Computed values

With r2SCAN meta-GGA, we obtain for SiO2 (Ama2) a cell volume (24 atoms) of 365.5 Å³. With r2SCAN meta-GGA, we obtain for Sc4SiS8 (F-43m) a unit cell volume (52 atoms) of 1117 Å³. With DFT-LDA, we obtain for face-centered cubic Ru a unit-cell volume of 52.36 Å³, a number of atoms in the cell of 4 and a volume per atom of 13.09 Å³. With GGA-PBEsol, we obtain for V3FeN (Cmcm) a unit cell volume of 214.6 Å³ and a number of formula units Z of 4. With r2SCAN meta-GGA, we obtain for Mg6LaHf (P4/mmm) a cell volume (Z = 1) of 191.8 Å³. Calculations on SrCaIr4Ge4 (Cmmm) with GGA-PBEsol yield a volume of the unit cell of 362.3 Å³ and a number of formula units Z of 2. With r2SCAN+rVV10, we obtain for KRe3O2N4 (Cm) a volume of the conventional unit cell of 297.6 Å³ and a number of atoms in the cell of 20. With r2SCAN meta-GGA, we obtain for PdPt9In2 (P4/mmm) a volume of the conventional unit cell of 190.2 Å³ and a number of formula units Z of 1. With GGA-PBE, we obtain for VWC2 (R3m) a volume of the unit cell (hexagonal axes, 60 atoms) of 585.6 Å³. Calculations on LiTl3Bi (I4mm) with r2SCAN+rVV10 yield a cell volume of 268.1 Å³ and a number of atoms in the cell of 10. With rev-vdW-DF2, we obtain for Zr2TiMoTe8 (P2/m) a unit-cell volume (12 atoms) of 328.4 Å³. With GGA-PBEsol, we obtain for Ti3SiO8 (Immm) a unit cell volume (Z = 2) of 233.0 Å³ and a volume per atom of 9.709 Å³. Calculations on Cu2MoS4 (P-42m) with r2SCAN+rVV10 yield a unit cell volume (Z = 1) of 148.4 Å³. Calculations on KNa3O2 (P-4m2) with GGA-PBEsol yield a cell volume of 96.15 Å³ and a number of formula units Z of 1. With r2SCAN+D3(BJ), we obtain for CFN (Imm2) (remark: doubtful) a cell volume (6 atoms) of 95.62 Å³ and a volume per atom of 15.94 Å³. Calculations on antifluorite Rb2S (Fm-3m) with GGA-PBEsol yield a volume of the unit cell of 452.7 Å³ and a number of atoms in the cell of 12. Calculations on ordered PtIn0.5Ga0.5 (P4/mmm) with GGA-PBEsol yield a conventional cell volume of 64.28 Å³ and a number of atoms in the cell of 4. Calculations on MnZrO3 (R-3) with GGA-PBEsol yield a unit cell volume (hexagonal axes) of 358.9 Å³ and a number of formula units Z of 6. Calculations on SrZnPF (P4/nmm) with GGA-PBE yield a volume of the unit cell of 148.4 Å³, a number of formula units Z of 2 and a volume per atom of 18.55 Å³. Calculations on SrCa2PbBr8 (P2/m) with r2SCAN+rVV10 yield a unit cell volume (12 atoms) of 411.8 Å³ and a volume per atom of 34.32 Å³. With DFT-LDA, we obtain for P (P-3m1) a unit-cell volume of 35.59 Å³ and a number of atoms in the cell of 2. With r2SCAN+rVV10, we obtain for HgCdS2 (P-4m2) a unit cell volume of 101.2 Å³ and a number of formula units Z of 1. Calculations on ordered Ta0.5Nb0.5P (P-6) with GGA-PBEsol yield a volume of the conventional unit cell of 211.6 Å³ and a number of atoms in the cell of 12. Calculations on Hg5Se4Te (R3m) with SevenNet-0 (machine-learned potential) yield a unit cell volume (hexagonal axes, 30 atoms) of 961.1 Å³.